| Formula | Space group | Theory | Unit cell volume [Å³] | Number of formula units Z |
|---|---|---|---|---|
| HfMnGe | P6̄2m, #189 | HSE12s | 157.9 | 3 |